Calculated properties

Compound  Symmetry  Functional  Remark  Result
tetragonal CsGa<sub>3</sub>  #119  r²SCAN + spin-orbit coupling  The undoped crystal's own electrons and holes change the coefficient by 10 μV/K or more up to 10¹⁹ per cm³ at 600 K and up to 10²⁰ at 900 K, and the second set's often at heavier doping and lower temperature too. Those values hang on the gap, and on giving electrons and holes the same relaxation time. r2SCAN usually makes a gap too narrow. HSE06 gives these bands a gap of 0.43 eV  thermoelectric power of the undoped crystal at 300 K with density-of-states scattering -314 μV K⁻¹; thermoelectric power of the undoped crystal at 600 K with density-of-states scattering -155 μV K⁻¹; thermoelectric power of the undoped crystal at 900 K with density-of-states scattering -102 μV K⁻¹
monoclinic Cd<sub>3</sub>O<sub>2</sub>S  #9  r²SCAN + spin-orbit coupling  The undoped crystal's own electrons and holes change the coefficient by 10 μV/K or more up to 10¹⁹ per cm³ at 600 K and up to 10²⁰ at 900 K, and the second set's often at heavier doping and lower temperature too. Those values, of which some even have their sign reversed, hang on the gap, and on giving electrons and holes the same relaxation time. r2SCAN usually makes a gap too narrow. HSE06 gives these bands a gap of 1.14 eV  thermoelectric power of the undoped crystal at 300 K with density-of-states scattering -663 μV K⁻¹; thermoelectric power of the undoped crystal at 600 K with density-of-states scattering -301 μV K⁻¹; thermoelectric power of the undoped crystal at 900 K with density-of-states scattering -186 μV K⁻¹
Mo3Te2Se2S2  P3m1  r²SCAN + spin-orbit coupling  The undoped crystal's own electrons and holes change the coefficient by 10 μV/K or more up to 10²⁰ per cm³ at 300 K, up to 10²¹ at 600 K and up to 10²¹ at 900 K, and the second set's often at heavier doping and lower temperature too. Those values hang on the overlap, and on giving electrons and holes the same relaxation time. r2SCAN can close a real gap. HSE06 gives these bands no gap  thermoelectric power of the undoped crystal at 300 K with density-of-states scattering -61 μV K⁻¹; thermoelectric power of the undoped crystal at 600 K with density-of-states scattering -66 μV K⁻¹; thermoelectric power of the undoped crystal at 900 K with density-of-states scattering -67 μV K⁻¹
rhombohedral zinc(II) oxide  #160  r²SCAN + spin-orbit coupling  The undoped crystal's own electrons and holes change the coefficient by 10 μV/K or more up to 10¹⁸ per cm³ at 900 K, and the second set's often at heavier doping and lower temperature too. Those values hang on the gap, and on giving electrons and holes the same relaxation time. r2SCAN usually makes a gap too narrow. HSE06 gives these bands a gap of 2.47 eV  thermoelectric power of the undoped crystal at 900 K with density-of-states scattering -632 μV K⁻¹
triclinic RuP<sub>3</sub>  #2  r²SCAN + spin-orbit coupling  The undoped crystal's own electrons and holes change the coefficient by 10 μV/K or more up to 10¹⁸ per cm³ at 900 K, and the second set's often at heavier doping and lower temperature too. Those values hang on the gap, and on giving electrons and holes the same relaxation time. r2SCAN usually makes a gap too narrow. HSE06 gives these bands a gap of 1.91 eV  thermoelectric power of the undoped crystal at 600 K with density-of-states scattering -699 μV K⁻¹; thermoelectric power of the undoped crystal at 900 K with density-of-states scattering -473 μV K⁻¹
monoclinic silver(I) arsenate  #15  r²SCAN + spin-orbit coupling  The undoped crystal's own electrons and holes change the coefficient by 10 μV/K or more up to 10¹⁹ per cm³ at 600 K and up to 10²⁰ at 900 K, and the second set's often at heavier doping and lower temperature too. Those values, of which some even have their sign reversed, hang on the gap, and on giving electrons and holes the same relaxation time. r2SCAN usually makes a gap too narrow. HSE06 gives these bands a gap of 1.28 eV  thermoelectric power of the undoped crystal at 300 K with density-of-states scattering -632 μV K⁻¹; thermoelectric power of the undoped crystal at 600 K with density-of-states scattering -345 μV K⁻¹; thermoelectric power of the undoped crystal at 900 K with density-of-states scattering -249 μV K⁻¹
orthorhombic BaAg<sub>2</sub>SiSe<sub>4</sub>  #23  r²SCAN + spin-orbit coupling  The undoped crystal's own electrons and holes change the coefficient by 10 μV/K or more up to 10¹⁸ per cm³ at 900 K, and the second set's often at heavier doping and lower temperature too. Those values hang on the gap, and on giving electrons and holes the same relaxation time. r2SCAN usually makes a gap too narrow. HSE06 gives these bands a gap of 1.23 eV  thermoelectric power of the undoped crystal at 600 K with density-of-states scattering -360 μV K⁻¹; thermoelectric power of the undoped crystal at 900 K with density-of-states scattering -214 μV K⁻¹
orthorhombic CuHg<sub>2</sub>AlTe<sub>4</sub>  #31  HSE06 + spin-orbit coupling  -  thermoelectric power of the undoped crystal at 600 K with density-of-states scattering -681 μV K⁻¹; thermoelectric power of the undoped crystal at 900 K with density-of-states scattering -456 μV K⁻¹
Zr2RuPdSb2  I-42d  r²SCAN + spin-orbit coupling  The undoped crystal's own electrons and holes change the coefficient by 10 μV/K or more up to 10¹⁹ per cm³ at 900 K, and the second set's often at heavier doping and lower temperature too. Those values hang on the gap, and on giving electrons and holes the same relaxation time. HSE06 gives these bands a gap of 1.14 eV  thermoelectric power of the undoped crystal at 600 K with density-of-states scattering -322 μV K⁻¹; thermoelectric power of the undoped crystal at 900 K with density-of-states scattering -338 μV K⁻¹
tetragonal Ca<sub>3</sub>SnTe<sub>4</sub>  #123  HSE06 + spin-orbit coupling  -  thermoelectric power of the undoped crystal at 600 K with density-of-states scattering 138 μV K⁻¹; thermoelectric power of the undoped crystal at 900 K with density-of-states scattering 148 μV K⁻¹
Heusler Ru<sub>2</sub>NbAl  -  HSE06 + spin-orbit coupling  -  thermoelectric power of the undoped crystal at 300 K with density-of-states scattering -241 μV K⁻¹; thermoelectric power of the undoped crystal at 600 K with density-of-states scattering -139 μV K⁻¹; thermoelectric power of the undoped crystal at 900 K with density-of-states scattering -102 μV K⁻¹
hexagonal Sr<sub>6</sub>GaN<sub>5</sub>  #193  HSE06 + spin-orbit coupling  -  thermoelectric power of the undoped crystal at 900 K with density-of-states scattering -636 μV K⁻¹
La2OTe2  Ibam  r²SCAN + spin-orbit coupling  The undoped crystal's own electrons and holes change the coefficient by 10 μV/K or more up to 10¹⁸ per cm³ at 600 K and up to 10¹⁹ at 900 K, and the second set's often at heavier doping and lower temperature too. Those values, of which some even have their sign reversed, hang on the gap, and on giving electrons and holes the same relaxation time. r2SCAN usually makes a gap too narrow. HSE06 gives these bands a gap of 0.59 eV  thermoelectric power of the undoped crystal at 300 K with density-of-states scattering -130 μV K⁻¹; thermoelectric power of the undoped crystal at 600 K with density-of-states scattering -125 μV K⁻¹; thermoelectric power of the undoped crystal at 900 K with density-of-states scattering -128 μV K⁻¹
BaAl2Si2  I4/mmm  r²SCAN + spin-orbit coupling  The undoped crystal's own electrons and holes change the coefficient by 10 μV/K or more up to 10²¹ per cm³ at 300 K, up to 10²¹ at 600 K and up to 10²¹ at 900 K, and the second set's often at heavier doping and lower temperature too. Those values hang on the overlap, and on giving electrons and holes the same relaxation time. r2SCAN can close a real gap. HSE06 gives these bands no gap  thermoelectric power of the undoped crystal at 300 K with density-of-states scattering -20 μV K⁻¹; thermoelectric power of the undoped crystal at 600 K with density-of-states scattering -32 μV K⁻¹; thermoelectric power of the undoped crystal at 900 K with density-of-states scattering -42 μV K⁻¹
orthorhombic CdBeTe<sub>2</sub>  #31  r²SCAN + spin-orbit coupling  -  thermoelectric power of the undoped crystal at 900 K with density-of-states scattering -334 μV K⁻¹
Ba3Te2Se  Immm  r²SCAN + spin-orbit coupling  -  thermoelectric power of the undoped crystal at 900 K with density-of-states scattering -481 μV K⁻¹